CoNiY (Imma) by DFT-r2SCAN → magnetic moment per formula unit 0.00 μB
Mg$_2$N$_3$Sb (Aem2) by DFT-r2SCAN → net magnetic moment 0.00 μB/formula unit
CrCuS$_4$Ti (Ima2) by DFT-PBEsol (remark: other calculations of this phase find no net moment) → total spin moment 2.95 μB per formula unit
FeMnO$_6$Y$_2$ (P2$_1$/c) by DFT-r2SCAN → magnetic moment 0.00 μB per formula unit
zinc-blende BeTe by DFT-r2SCAN → magnetic moment per formula unit 0.00 μB
MgBe2Te3 (Cc) by vdW-DF3-opt2 → net moment per formula unit 0.00 μB
MnPt$_2$Ti (P4/mmm) by MS2 (remark: doubtful) → total magnetic moment 2.85 μB per formula unit
FePd$_4$Pt$_4$ (I4/mmm) by DFT-HSE06 → total magnetic moment 7.07 μB/formula unit
Ge$_{15}$In$_{16}$RuTe$_{48}$ (P31m) by r2SCAN+rVV10 → total spin moment 0.00 μB per formula unit
F$_6$Ir (Im$\bar{3}$m) by DFT-PBE → magnetic moment 0.00 μB per formula unit
AgCoSe$_4$ (P2/m) by DFT-r2SCAN → magnetic moment 0.00 μB per formula unit
MoPt$_2$Se$_4$Te$_2$ (P$\bar{3}$m1) by DFT-PBEsol → magnetic moment per formula unit 0.00 μB
SrMn2Ge (Pmmn) by DFT-r2SCAN → total spin moment 0.4 μB per formula unit
Be2(BO3)(OH)·H2O (P1) by r2SCAN+rVV10 → total magnetic moment per formula unit 0.00 μB
AsCd$_2$P$_3$Si$_2$ (C2) by DFT-r2SCAN → total magnetic moment 0.00 μB per formula unit
Cu$_4$Ni$_3$Rh (I4/mmm) by vdW-DF (remark: another spin order may be lower) → total magnetic moment per formula unit 1.25 μB